Simulation summary

compound; space group; case; theory; remark; result
Zr3N; No. 182; -; rev-vdW-DF2; -; cell volume per atom 18.0 Å3/atom
K3AuCl6; No. 14; -; r2SCAN+rVV10; -; "calculated minimum direct energy gap 1.82 eV; calculated band gap including spin-orbit coupling 1.80 eV"
La4SiSeS2; No. 10; -; r2SCAN+rVV10; metallic, and in good metals electrons carry most of the heat; "κ_e at 300 K (Wiedemann–Franz, r2SCAN) 28 W/(m·K); Pugh's ratio B/G 1.79; longitudinal wave speed c_L 4.87 km/s; transverse speed of sound 2.76 km/s; Debye velocity 3.07 km/s; Debye temperature 303 K; minimal lattice thermal conductivity (k_min) 0.64 W/(m·K)"
Ba2Bi2O2S3; No. 12; ε_biax = -2.25% in the (100) plane, all other strains zero; PBEsol; without LO-TO splitting; highest-frequency Γ mode without LO–TO splitting 551 cm⁻¹
Mg3Ga6Al; No. 71; -; r2SCAN; -; bulk resistivity times mean free path along the axis where the product is largest 15.8 ×10⁻¹⁶ Ω m²
RuBiSb; No. 14; -; r2SCAN shifted to the HSE06 gap with spin–orbit coupling; -; "calculated onset energy in excess of the band gap E_g 0.32 eV; direct-transition absorption onset at α = 10 × 10⁴ cm⁻¹ 0.98 eV; direct optical absorption coefficient α at λ = 589 nm 34 per μm; ideal solar cell efficiency for a 0.5 μm thick absorber with direct absorption only 9.8 %"
tetragonal BaTiO3(100) deposited on cubic SrZrO3(100); -; -; r2SCAN+rVV10 with HSE06 band edges; -; "barrier height for holes going from the film to the substrate 0.0938 eV; barrier height for electrons going from the substrate to the film -1.47 eV"
Sr2RuIO6; No. 31; -; r2SCAN; -; "ρ_calc 4.80 g cm⁻³; energy relative to competing phases 28 meV per atom; E_coh 4.67 eV per atom"
Tl2Co(SO4)2·6H2O; No. 14; -; r2SCAN+U; -; "m*_DOS (electrons) 20 m_e; 300 K effective density of conduction-band states N_C 2.2e+21 cm⁻³; separation between the lowest conduction band and the next one of the same spin 0.00 eV; separation between the spin-up and spin-down conduction band minima 0.66 eV; valence-band density-of-states effective mass 18 m_e; 300 K effective density of valence-band states N_V 1.9e+21 cm⁻³"
orthorhombic Gd2TiO5; -; at T = 300 K; r2SCAN; -; "κ_lat (a axis) 5.2 W/(m·K); lattice thermal conductivity along [010] 9.4 W/(m·K); lattice thermal conductivity along [001] 5.5 W/(m·K)"
HfMoTe2Se2; No. 164; temperature: 300, bands: hse06; derived from Boltzmann transport at a constant relaxation time (r2SCAN's bands fitted to HSE06's, with spin-orbit coupling), and from Boltzmann transport with scattering in proportion to the density of states (r2SCAN's bands fitted to HSE06's, with spin-orbit coupling); -; two-model consensus thermoelectric power at 300 K with no doping -88 uV/K
Tl2InMoF6; No. 59; -; r2SCAN+U; -; net magnetization 0.17 T